When Au<sub>3</sub>CuY<sub>4</sub> [No. 25] is calculated with DFT-r2SCAN, the Y 4d PDOS at E<sub>F</sub> (states/eV/Y atom) is 0.99, the Cu 3d PDOS at E<sub>F</sub> (states/eV/Cu atom) is 0.051 and the Au 5d PDOS at E<sub>F</sub> (states/eV/Au atom) is 0.044.
We ran DFT-r2SCAN on AuNb<sub>2</sub>Ni<sub>2</sub> [No. 127] and found that its Nb 4d PDOS at E<sub>F</sub> (states/eV/Nb atom) is 1.11, its Ni 3d PDOS at E<sub>F</sub> (states/eV/Ni atom) is 0.44 and its Au 5d PDOS at E<sub>F</sub> (states/eV/Au atom) is 0.20.
When AlLa<sub>4</sub>Mg<sub>3</sub> [No. 166] is calculated with DFT-r2SCAN, the La 5d PDOS at E<sub>F</sub> (states/eV/La atom) is 1.51, the La 4f PDOS at E<sub>F</sub> (states/eV/La atom) is 0.14 and the Al 3p PDOS at E<sub>F</sub> (states/eV/Al atom) is 0.68.
We ran r²SCAN+rVV10 on CaAg2Bi2 [Cmcm] and found that its Ca 3d PDOS at E<sub>F</sub> (states/eV/Ca atom) is 0.33, its Ag 4d PDOS at E<sub>F</sub> (states/eV/Ag atom) is 0.075, its Bi 6s PDOS at E<sub>F</sub> (states/eV/Bi atom) is 0.022 and its Bi 6p PDOS at E<sub>F</sub> (states/eV/Bi atom) is 0.70.